crystal; symmetry; method; result
MgAg3; I4/mmm; DFT (r2SCAN); cell volume V (8 atoms) 139.6 Å³
InGaAl2Se6; R3; SevenNet-l3i5 (machine-learned potential); "volume of the conventional unit cell (hexagonal axes) 687.3 Å³; number of formula units Z 3"
Sn8GePb7; P-4; DFT (PBEsol); "cell volume V 588.8 Å³; number of formula units Z 1"
Cd2Hg2STe3; Pmm2; DFT (r2SCAN); "unit-cell volume 261.9 Å³; number of formula units Z 1"
Hg3CdS2Se2; Cmm2; DFT (PBEsol); "volume of the unit cell 430.1 Å³; number of atoms in the cell 16"
sodium metaborate; I-42d; DFT (PBEsol); "unit cell volume 135.8 Å³; number of atoms in the cell 16"
In2AlGaS2Se2; Pm; PBE+D3(BJ); "cell volume 403.8 Å³; number of formula units Z 2"
Tl2AgMgBr5; Cmc21; r²SCAN+rVV10; cell volume V (Z = 4) 1049 Å³
IrNi3GeSi3; Pm; PET-OMat-S (machine-learned potential); conventional cell volume (Z = 1) 105.7 Å³
A15 V3Pt; -; HSE12; "volume of the conventional unit cell (8 atoms) 107.6 Å³; volume per atom 13.45 Å³"
Co3CuAl4; P4/mmm; DFT (r2SCAN); "unit cell volume 93.20 Å³; number of atoms in the cell 8; volume per atom 11.65 Å³"
FrAu2CuSe2; C2/m; r²SCAN+D3(BJ)-ATM+SOC; volume of the unit cell (Z = 2) 371.2 Å³
Pb5SSe2Te2; R3m; DFT (r2SCAN); unit cell volume (hexagonal axes, 30 atoms) 927.5 Å³
IrMn; P4/mmm; rVV10; unit cell volume (Z = 1) 26.88 Å³
MgCu2SiSSe3; Cm; DFT (PBEsol); volume of the conventional unit cell (16 atoms) 331.5 Å³
BiCd4O(BO3)3; Cm; DFT (r2SCAN); "volume of the conventional unit cell 439.9 Å³; number of atoms in the cell 36"
ZrLi; P4/nmm; DFT (PBEsol); unit cell volume (Z = 2) 83.60 Å³
Mo2Rh9Ir; P-1; DFT (r2SCAN); "conventional cell volume (12 atoms) 168.5 Å³; volume per atom 14.04 Å³"
Cu2ZnPbSe4; I-4; PET-OMAD-S (machine-learned potential); "conventional cell volume 372.8 Å³; number of formula units Z 2"
Zr2CSn MAX phase; -; SevenNet-0 (machine-learned potential); unit-cell volume (8 atoms) 146.2 Å³
Hg2C2S3I4; P21/c; r²SCAN+rVV10; unit-cell volume (44 atoms) 1295 Å³
YLuInF7; Amm2; r²SCAN+rVV10; "cell volume 330.1 Å³; number of formula units Z 2; volume per atom 16.50 Å³"
MoPd3; P63/mmc; HSE12s; unit cell volume (8 atoms) 117.0 Å³
ZrCo2Si2; P4/nmm; DFT (r2SCAN); "unit cell volume 132.9 Å³; number of atoms in the cell 10"